Simulation summary

[r2SCAN+rVV10] SnWO3 (space group Cmcm, #63): volume of the unit cell (160 atoms) = 2587 Å³
[r2SCAN+rVV10] TlMgSbI6 (space group P312): volume of the unit cell = 371.8 Å³, number of atoms in the cell = 9
[GFN1-xTB (tight binding)] aluminum phosphide (space group P-6m2, #187): volume of the unit cell (Z = 1) = 36.35 Å³, volume per atom = 18.17 Å³
[DFT-HSE06] CdLa2VO6 (space group R-3, #148): volume of the unit cell (hexagonal axes) = 392.7 Å³, number of formula units Z = 3, volume per atom = 13.09 Å³
[r2SCAN+rVV10] Ag4HfTe4 (space group I-42m, #121): volume of the unit cell (18 atoms) = 533.5 Å³
[DFT-PBEsol] Ca2CN2O (space group R-3m, #166): volume of the unit cell (hexagonal axes, Z = 3) = 247.4 Å³
[DFT-PBE] Lu2Y2Hf3O12 (space group P-1, #2): volume of the unit cell (19 atoms) = 250.2 Å³
[HISS] LaEu3Fe4C4 (space group I4mm): volume of the unit cell = 412.2 Å³, number of atoms in the cell = 24
[r2SCAN+U] lead cobalt tungstate (space group C2/m, #12): volume of the unit cell (Z = 2) = 255.8 Å³
[rev-vdW-DF2] (Br2)(NH3)2 (space group R-3m, #166): volume of the unit cell (hexagonal axes, 30 atoms) = 374.4 Å³, volume per atom = 12.48 Å³
[DFT-HSE06] Y2B2O4SeS (space group Cm, #8): volume of the unit cell (20 atoms) = 379.3 Å³
[SevenNet-0+D3(BJ) (machine-learned potential)] GaAlN2 (space group P3m1): volume of the unit cell (4 atoms) = 43.75 Å³
[WC] tin disulfide (space group I-42d, #122) (remark: doubtful: it relaxed to a cell whose proportions differ from the given one's by over 8%): volume of the unit cell = 327.2 Å³, number of atoms in the cell = 12
[DFT-r2SCAN] lanthanum fluoride selenide (space group R-3m, #166): volume of the unit cell (hexagonal axes, Z = 6) = 453.3 Å³
[PET-OMat-S (machine-learned potential)] LaPtO4 (space group P-1, #2): volume of the unit cell = 88.51 Å³, number of atoms in the cell = 6
[r2SCAN+rVV10] CaSnN2 (space group R-3m, #166): volume of the unit cell (hexagonal axes) = 155.5 Å³, number of atoms in the cell = 12
[DFT (LDA)] CoNi7 (space group Fm-3m): volume of the unit cell (32 atoms) = 321.1 Å³
[HSE12] Y2PdTe (space group R3m): volume of the unit cell (hexagonal axes) = 327.8 Å³, number of formula units Z = 3
[PET-OMat-S (machine-learned potential)] ordered Ga0.6Al0.4As0.6Sb0.4 (space group R3m, #160): volume of the unit cell (hexagonal axes, 30 atoms) = 787.9 Å³
[PET-OMAD-S (machine-learned potential)] NaRbS (space group P4_2/mmc, #131): volume of the unit cell (Z = 2) = 189.6 Å³
[r2SCAN+rVV10] silicon arsenide (space group P-3m1, #164): volume of the unit cell = 91.68 Å³, number of atoms in the cell = 4
[r2SCAN+rVV10] PbSi3Te4 (space group Pm-3m, #221): volume of the unit cell = 216.9 Å³, number of formula units Z = 1
[DFT-r2SCAN] ZrPt6Si4 (space group P-6m2, #187): volume of the unit cell (Z = 1) = 168.1 Å³, volume per atom = 15.28 Å³
[PW91] YAgTi2O6 (space group Pmn2_1, #31): volume of the unit cell = 230.8 Å³, number of atoms in the cell = 20, volume per atom = 11.54 Å³